Simulation summary

r2SCAN run on Bi2CeCu2O4S2 (I4/mmm) finished: magnetic moment per atom = 0.00 μB per atom
r2SCAN run on FeGa2Pt4 (Ibam) finished: magnetic moment per atom = 0.00 μB per atom